Within r²SCAN, LaMgNiIn3 (space group Pmma) is found to have a resistivity times mean free path along worst axis of 39.7 ×10⁻¹⁶ Ω m². Experimentally, CaMoO4 (I41/a) has a refractive index of 1.974 (powellite, tetragonal, at 589 nm) and a size of the birefringence of 0.011 (powellite, at 589 nm). scheelite-type CaMoO4 was studied in B3LYP (remark: of the electrons alone, at long wavelengths), where its refractive index equals 1.86 and its birefringence equals 0.00245. CaBeSbH (space group P3m1) was studied in r²SCAN, where its nearest neighbours (Be–H) equals 1.45 Å, its nearest neighbours (Ca–H) equals 2.40 Å and its nearest neighbours (Be–Sb) equals 2.47 Å. Within r²SCAN, NbCoP (space group Pnma) is found to have a quadrupole coupling size (Co) of 15.7 MHz, a highest NQR line (Co) of 3.06 MHz, a field gradient Vzz (P) of 2.06 ×10²¹ V/m² and a field gradient's asymmetry (P) of 0.06. Within r²SCAN+rVV10, Sr3BiP (space group P21/c) is found to have a mean Bader basin volume (Sr) of 22.7 Å³, a mean Bader basin volume (Bi) of 60.4 Å³ and a mean Bader basin volume (P) of 45.6 Å³. C4H6Cl10Ge4 (space group P-1) (on the lattice of C4H6Cl10Si4) was studied in GW (G₀W₀@PBE), where its theoretical smallest direct gap equals 6.516 eV. Zr3CoAu (space group C2/m) was studied in r²SCAN, where its electrons per atom (filled shells, Zr 4d) equals 3.1, its band centre from the Fermi level (filled shells, Zr 4d) equals -1.84 eV, its electrons per atom (filled shells, Co 3d) equals 7.9, its band centre from the Fermi level (filled shells, Co 3d) equals -2.13 eV, its electrons per atom (filled shells, Au 5d) equals 9.5 and its band centre from the Fermi level (filled shells, Au 5d) equals -5.25 eV. KCoFe2Br8 (space group P1) was studied in r²SCAN+U+rVV10, where its electrons per atom (filled shells, Br 4p) equals 5.5 and its band centre from the valence band top (filled shells, Br 4p) equals -2.30 eV.